Simulation summary

With r²SCAN, we obtain for D022-Ga3Ti a magnetic moment of 0.00 μB per formula unit. With BEEF-vdW, we obtain for CoGdPbSi2 [No. 39] (remark: another spin order may be lower) a net moment of 6.88 μB/formula unit. Calculations on O4SeSi [No. 62] with r²SCAN+rVV10 yield a total magnetic moment of 0.00 μB per formula unit. With r²SCAN, we obtain for FeCo6 [R-3m] a total magnetization per formula unit of 14.37 Bohr magnetons. Calculations on Br8K3MnTl3 [No. 166] with r²SCAN+U+rVV10 yield a magnetic moment of 5.00 μB/formula unit. Calculations on CuFeO2 [I-4m2] with r²SCAN yield a magnetic moment of 0.00 μB/formula unit. Calculations on O5Pb3Te [No. 36] with PBE yield a magnetic moment of 0.00 μB/formula unit. With r²SCAN+U, we obtain for TlMnF4 [C2/c] (remark: the magnetic order is undecided) a net magnetic moment of 4.00 μB per formula unit. Calculations on Cr3Li11O18Ti4 [No. 12] with r²SCAN+U yield a magnetic moment per formula unit of 0.00 μB. With r²SCAN, we obtain for Cu2NiSn3 [No. 167] a total spin moment of 0.00 μB per formula unit. Calculations on Au2CaS2 [No. 141] with r²SCAN yield a net moment of 0.00 μB/formula unit. Calculations on Fe2Li2O5Ti [No. 1] with r²SCAN+U yield a magnetic moment of 0.00 μB per formula unit. With HSE06, we obtain for GaNiO3 [No. 194] (remark: another spin order may be lower) a total magnetic moment of 1.0 μB per formula unit. With r²SCAN, we obtain for LiS3Ta [No. 12] a magnetic moment per formula unit of 0.00 μB. Calculations on Bi2LiRh [No. 63] with r²SCAN yield a net moment per formula unit of 0.00 μB. With r²SCAN, we obtain for C6HfTi5 [No. 12] a total spin moment of 0.00 μB/formula unit. Calculations on CNb2P [No. 194] with r²SCAN yield a total magnetic moment of 0.00 μB per formula unit. With r²SCAN, we obtain for Co4MgO8 [No. 160] (remark: other calculations of this phase find no net moment) a total magnetic moment of 6.00 μB/formula unit. With HSEsol, we obtain for Be6Cd23GeSe30 [No. 1] a total magnetic moment per formula unit of 0.00 μB. Calculations on CsCl-type CaPd with r²SCAN yield a net magnetic moment of 0.00 μB/formula unit. Calculations on HfNi2S6Zr [No. 149] with r²SCAN+rVV10 yield a total magnetic moment of 0.00 μB per formula unit. With HSE06, we obtain for AlFe2W [No. 139] a magnetic moment per formula unit of 0.00 μB. Calculations on Ga7Ni4Zn2 [No. 12] with PBE yield a total spin moment of 0.00 μB/formula unit. Calculations on CCr2Ga [No. 194] with HSE06+D3 (remark: in its own antiferromagnetic order) yield a magnetic moment of 0.00 μB per formula unit.